crystal; symmetry; theory; result
tetragonal AuAl; I4/mcm, tetragonal; PET-MAD-S 1.6 (machine-learned potential); unit-cell volume (Z = 8) 369.1 Å³
tetragonal NaLi3S2; P-4m2, tetragonal; r²SCAN; "cell volume V 104.3 Å³; number of atoms in the cell 6; volume per atom 17.39 Å³"
wurtzite GaN; P63mc, hexagonal; r²SCAN; "cell volume 45.48 Å³; number of formula units Z 2"
rhombohedral Sc2Ni2SnTe; R3m, rhombohedral; GGA-PBEsol; "volume of the conventional unit cell (hexagonal axes, Z = 3) 332.7 Å³; volume per atom 18.48 Å³"
cubic perovskite AlBiO3; -; r²SCAN+rVV10; volume of the conventional unit cell (5 atoms) 52.67 Å³
monoclinic MgMoF5; C2/c, monoclinic; r²SCAN+U; unit cell volume (Z = 4) 377.2 Å³
rhombohedral CoCr(BO3)2; R-3, rhombohedral; r²SCAN+U; volume of the conventional unit cell (hexagonal axes, Z = 3) 248.7 Å³
rhombohedral CdRhF6; R-3, rhombohedral; LDA; "unit cell volume (hexagonal axes) 285.2 Å³; number of formula units Z 3; volume per atom 11.88 Å³"